Calculated properties

ZrN(100) on cubic La₂O₃(110) by r2SCAN+rVV10 → d_min (film–substrate) 2.15 Å, interfacial dipole energy 1.45 eV
Li₃As(0001) on rhombohedral LaAlO₃(011̄2) by r2SCAN+rVV10 → d_min (film–substrate) 1.78 Å
Co₂Al₉(101) on tetragonal ZrO₂(101) by r2SCAN+rVV10 → d_min (film–substrate) 1.80 Å
Sn(110) on CaAgAs(101̄0) by r2SCAN+rVV10 → d_min (film–substrate) 2.77 Å, interfacial dipole energy 0.816 eV
ZrTe₃(001) on AlF₃(112̄0) by r2SCAN+rVV10 → d_min (film–substrate) 3.41 Å, interfacial dipole energy -0.251 eV
tetragonal YSi₂(001) on ZnSnAs₂(110) by r2SCAN+rVV10 → d_min (film–substrate) 2.37 Å, interfacial dipole energy -0.14 eV
Ru₅Si₃(010) on InF₃(011̄2), coincidence cell 2 by r2SCAN+rVV10 → d_min (film–substrate) 1.71 Å, interfacial dipole energy -0.591 eV
YH₂(111) on BaPdS₂(110) by r2SCAN+rVV10 → d_min (film–substrate) 2.65 Å, interfacial dipole energy -0.01 eV
CoPt(100) on Ag₂O(110) by r2SCAN+rVV10 → d_min (film–substrate) 1.85 Å, interfacial dipole energy 0.62 eV
AlInP₂(001) [zincblende (100)] on GaAs(100), coincidence cell 2 by r2SCAN+rVV10 → closest approach of atoms across the junction 2.39 Å
ScAl₃(110) on ZnSiAs₂(101) by r2SCAN+rVV10 → d_min (film–substrate) 2.38 Å, interfacial dipole energy -0.80 eV
TiAl(101) on LiO(101̄0) by r2SCAN+rVV10 → d_min (film–substrate) 1.77 Å, interfacial dipole energy 1.92 eV
VH₂(110) on tetragonal GeO₂(110) by r2SCAN+rVV10 → d_min (film–substrate) 1.94 Å, interfacial dipole energy -2.42 eV
NiMnSb(100) on SrPo(100) by r2SCAN+rVV10 → d_min (film–substrate) 2.61 Å, interfacial dipole energy 0.91 eV
Cr₃Si(100) on ZnP₂(001) by r2SCAN+rVV10 → d_min (film–substrate) 2.28 Å, interfacial dipole energy -0.09 eV
NbAs₂(001) on hexagonal MoS₂(0001) by r2SCAN+rVV10 → d_min (film–substrate) 2.43 Å, interfacial dipole energy -0.751 eV
Pm-3m NdCd(110) on P2/c InTaO4(110) by r2SCAN+rVV10 → d_min (film–substrate) 2.28 Å, interfacial dipole energy -0.162 eV
Ge₄As₂Te₇(0001) on Ba₂NF(0001) by r2SCAN+rVV10 → d_min (film–substrate) 3.25 Å
LuMg(110) on AlN(112̄0) by r2SCAN+rVV10 → d_min (film–substrate) 2.20 Å, interfacial dipole energy 0.297 eV
Cu₃TaSe₄(100) on Pb₂ZrTiO₆(110) [perovskite (100)] by r2SCAN+rVV10 → d_min (film–substrate) 1.87 Å
TiN(100) on Se(101̄0) by r2SCAN+rVV10 → d_min (film–substrate) 2.61 Å, interfacial dipole energy -1.66 eV
HfTe₅(010) on LiPd(101̄0) by r2SCAN+rVV10 → d_min (film–substrate) 2.58 Å, contact potential difference V_CPD 0.168 eV
HfH₂(101) on cubic C(100) by r2SCAN+rVV10 → d_min (film–substrate) 2.09 Å, interfacial dipole energy -1.77 eV
FeS₂(100) on Si₃Ge(110) [diamond structure (100)] by r2SCAN+rVV10 → d_min (film–substrate) 2.13 Å, interfacial dipole energy 0.34 eV
Ta₅B₆(010) on HfPdSn(100) by r2SCAN+rVV10 → d_min (film–substrate) 2.11 Å
monoclinic MoO₂(101̄) on KNdS₂(101̄4) by r2SCAN+rVV10 → d_min (film–substrate) 2.31 Å, interfacial dipole energy 0.269 eV
Pm-3m NdHg(110) on R-3m RbErO2(10-14) by r2SCAN+rVV10 → d_min (film–substrate) 2.30 Å, interfacial dipole energy 2.89 eV
TaAs(101) on CdF₂(111), coincidence cell 2 by r2SCAN+rVV10 → d_min (film–substrate) 2.05 Å, interfacial dipole energy 0.0407 eV
CoPt(100) on cubic ZnS(110) by r2SCAN+rVV10 → d_min (film–substrate) 2.15 Å, interfacial dipole energy -0.312 eV
Au(110) on BiInO₃(010), coincidence cell 2 by r2SCAN+rVV10 → d_min (film–substrate) 2.16 Å, interfacial dipole energy 0.231 eV
P-6m2 WN(10-10) on Fm-3m PbS(100) by r2SCAN+rVV10 → d_min (film–substrate) 3.14 Å
As(0001) on CdTe(110) by r2SCAN+rVV10 → d_min (film–substrate) 3.34 Å, interfacial dipole energy -0.04 eV